DFT results

According to r2SCAN, BaGa2Ge2 (space group Cmcm, No. 63) has an absorption of a small sphere in water (400 to 700 nm) of 9.0 μm²/μm³ and an absorption of a small sphere in water (700 to 1350 nm) of 2.4 μm²/μm³. According to r2SCAN, BaBe2(BO3)2 (space group C2/c) has an electron density of states mass of 0.72 m_e, an effective density of conduction states at 300 K of 1.5e+19 per cm³, a distance to the next conduction band of 0.45 eV, a hole mass of 7.1 m_e, a hole density of states mass of 12 m_e and an effective density of valence states at 300 K of 1e+21 per cm³. At the r2SCAN+rVV10 level, C6H6AgBF4N4 (space group Pc, No. 7) shows a formation energy of -0.7 eV per atom. At the r2SCAN level, TiCoRuSi (space group F-43m, No. 216) shows an interband ε2 (3 eV) of 25 and an interband ε2 (5 eV) of 13. According to r2SCAN, YAg2 (space group Imma) has a plasma frequency of 4.21 eV, a rms Fermi velocity of 4.78 ×10⁵ m/s, a resistivity times mean free path of 14.8 ×10⁻¹⁶ Ω m², a lowest plasma frequency of 3.40 eV, a highest plasma frequency of 5.24 eV and a resistivity times mean free path along best axis of 10.1 ×10⁻¹⁶ Ω m². At the r2SCAN level, KAgNpS3 (space group Cmcm, No. 63) shows a highest phonon frequency of 295 cm-1, a mean phonon frequency of 159 cm-1, a Debye temperature of the mean phonon frequency of 305 K, a widest phonon gap of 39 cm-1, a zero point energy of 29.6 meV/atom and an isochoric specific heat at 298 K of 0.293 J/(g K). According to r2SCAN+rVV10, CdSnAsP (space group R3m, No. 160) has an interband ε2 (3 eV) of 8.6 and an interband ε2 (5 eV) of 14. According to r2SCAN, Ba2HfF8 (space group Cm, No. 8) has an elastic constant (C44) of 37.8 GPa, an elastic constant (C55) of 34.0 GPa, an elastic constant (C66) of 43.4 GPa, an elastic constant (C15) of -5.1 GPa, an elastic constant (C25) of -3.6 GPa and an elastic constant (C35) of -10.5 GPa. According to r2SCAN, IrIn3 (space group Pnma) (remark: metallic, and in good metals electrons carry most of the heat) has a bulk over shear modulus of 2.68, a longitudinal sound speed of 3.88 km/s, a transverse sound speed of 1.94 km/s, a mean sound speed of 2.17 km/s, a Debye temperature of 235 K and a minimum lattice thermal conductivity of 0.57 W/(m K). At the SevenNet-l3i5 (machine-learned potential) level, CaIn2S3O (space group Cm, No. 8) shows a formation energy of -1.2 eV per atom. According to HSE06 with spin–orbit coupling, conduction electrons in IrSbAs (space group P2_1/c, No. 14) has a Seebeck coefficient at 300 K (doping 1e+18 per cm³) of -486 μV/K, a Seebeck coefficient at 300 K (doping 1e+19 per cm³) of -307 μV/K, a Seebeck coefficient at 300 K (doping 1e+20 per cm³) of -199 μV/K and a Seebeck coefficient at 300 K (doping 1e+21 per cm³) of -100 μV/K. At the r2SCAN level, Tb3WO6(BO3) (space group P6_3, No. 173) shows a largest Pockels coefficient of 1.76 pm/V, a largest n3r of 15.2 pm/V and a largest n3r over the permittivity along the field of 0.96 pm/V.